Calculated properties

- Ca3AgIn12 intermetallic (P4/mmm, No. 123): DFT-r2SCAN absorption of a small sphere in water (400 to 700 nm) 9.3 μm²/μm³, absorption of a small sphere in water (700 to 1350 nm) 1.8 μm²/μm³
- LaSc2 intermetallic (P-3m1, No. 164): DFT-r2SCAN absorption of a small sphere in water (400 to 700 nm) 17 μm²/μm³, absorption of a small sphere in water (700 to 1350 nm) 4.0 μm²/μm³
- La3Cu4Zn7 intermetallic (C2/m, No. 12): DFT-r2SCAN absorption of a small sphere in water (400 to 700 nm) 19 μm²/μm³, absorption of a small sphere in water (700 to 1350 nm) 4.1 μm²/μm³
- LiTi3S6 (P-3m1): r2SCAN+rVV10 absorption of a small sphere in water (400 to 700 nm) 15 μm²/μm³, absorption of a small sphere in water (700 to 1350 nm) 3.8 μm²/μm³
- Sr5Mg4Ag (P4/mmm): DFT-r2SCAN absorption of a small sphere in water (400 to 700 nm) 34 μm²/μm³, absorption of a small sphere in water (700 to 1350 nm) 11 μm²/μm³
- LaPdAuGa2 intermetallic (P4/nmm, No. 129): DFT-r2SCAN absorption of a small sphere in water (400 to 700 nm) 24 μm²/μm³, absorption of a small sphere in water (700 to 1350 nm) 5.0 μm²/μm³
- magnesium platinum zinc silicide Mg2Pt4ZnSi3 (P-4m2, No. 115): DFT-r2SCAN absorption of a small sphere in water (400 to 700 nm) 20 μm²/μm³, absorption of a small sphere in water (700 to 1350 nm) 4.8 μm²/μm³
- ZnGa3 intermetallic (Pm-3m, No. 221): DFT-r2SCAN absorption of a small sphere in water (400 to 700 nm) 1.9 μm²/μm³, absorption of a small sphere in water (700 to 1350 nm) 0.59 μm²/μm³